Calculated properties

Formula, Space group, System, Functional, Result
cubic Pb3CaTe4, "Pm-3m, #221", -, "r2SCAN, quasi-harmonic to first order, at constant pressure", constant-pressure heat capacity Cp at 300 K computed with the r2SCAN functional 204.8 J/(mol K)
hexagonal Pd2SbTe, "P-6m2, #187", -, "PBEsol, quasi-harmonic to first order, at constant pressure, with the electrons' part, if any", heat capacity at constant pressure at 300 K by PBEsol 100.8 J/(mol K)
matlockite-type BaFBr, -, -, DFT (PBEsol), lowest ω_opt(Γ) (< 0 if imaginary) 73.54 1/cm; mean linear thermal expansivity at 300 K 22.28 ppm/°C; thermodynamic Grüneisen parameter γth at 300 K 1.781; Cp (300 K) 74.22 J/(mol K); entropy S at T = 298.15 K 118.50 J/(mol K)
rhombohedral ordered Hg0.5Zn0.5S0.5Te0.5, "R3m, #160", -, DFT (PBEsol), lowest ω_opt(Γ) (< 0 if imaginary) 33.19 1/cm; mean linear thermal expansivity at 300 K 7.573 ppm/°C; thermodynamic Grüneisen parameter γth at 300 K 0.838; Cp (300 K) 47.70 J/(mol K); entropy S at T = 298.15 K 83.10 J/(mol K)
trigonal CaBGeH, "P3m1, #156", -, DFT (PBEsol), lowest ω_opt(Γ) (< 0 if imaginary) 197.7 1/cm; mean linear thermal expansivity at 300 K 10.23 ppm/°C; linear thermal expansivity normal to the c-axis at 300 K 8.286 ppm/°C; c-axis coefficient of thermal expansion (CTE) at 300 K 14.13 ppm/°C; thermodynamic Grüneisen parameter γth at 300 K 1.130; Cp (300 K) 65.92 J/(mol K)
cubic PtLiH3, "Pm-3m, #221", -, "PBEsol, harmonic, at constant volume", PBEsol harmonic phonon heat capacity CV at 298 K 79.0 J/(mol K)
PuCo3B2, P6/mmm, -, "PET-OMat, quasi-harmonic to first order, at constant pressure (on a structure that the potential relaxed and DFT didn't)", MLIP-predicted specific heat at constant pressure at 300 K 127.2 J/(mol K)
orthorhombic PtRhRe, "Pnma, #62", element: Pt, "PBEsol, harmonic", "upper bound over lower bound of the lowest phononic bandgap from DFT-PBEsol (taken as 1 without a gap) 1; zero-point vibrational energy calculated with PBEsol 29.4 meV/atom; S_vib (298 K, PBEsol) 100.5 J/(mol K); average Pt vibrational frequency (PBEsol) 147 1/cm; Pt-sublattice mean force constant with the PBEsol functional 266 N/m; 1D u_rms (Pt, 0 K, PBEsol) 0.0254 angstrom"